First-principles data

Formula  Symmetry  Case  Method  Cubic forces at classical thermal displacements percent of harmonic  Four phonon percent of heat carrying phonons scattering  Tunnelling percent of conductivity
Ga₂BaSe₂S₂  Cccm  at a temperature of 300 K  r2SCAN+rVV10  19  8  4
TiCrYO₅  Pbam  at a temperature of 600 K  r2SCAN+U  20  13  31
VSrTlO₄  P2₁2₁2₁  at a temperature of 300 K  r2SCAN  15  13  35
Bi₈Se₉  R3̄m  at a temperature of 300 K  r2SCAN+rVV10  20  10  16
Zn₃K₂O₄  C2/c  at a temperature of 300 K  r2SCAN  24  9  14
KScS2  R-3m  at 600 K  r2SCAN  27  16  7
RhIn₂S₄  Imma  at a temperature of 600 K  r2SCAN  27  10  13
TlSmS2  R-3m  at 300 K  r2SCAN+rVV10  21  20  4
MgCdZn2S4  I-42m  at 300 K  r2SCAN  21  13  1
LiGeBO₄  I4̄  at a temperature of 300 K  r2SCAN  13  4  1
Ge₂ON₂  Imm2  at a temperature of 600 K  r2SCAN  19  10  1
filled skutterudite Ru₄ThP₁₂  -  at a temperature of 600 K  r2SCAN  17  9  6